First-principles data

crystal  space group  theory  mean interatomic distance between hafnium and its 6 nearest neighbouring atoms [Å]  mean interatomic distance between zirconium and its 6 nearest neighbouring atoms [Å]
monoclinic HfZr₃Sn₂S₄Se₈  Cm, monoclinic  r²SCAN+D3(BJ)  2.660  2.648